DFT results

At the RPBE level, rock-salt TmTe (space group Fm-3m) (4f electrons in the valence) shows a spin moment of thulium of 1.13 Bohr magnetons.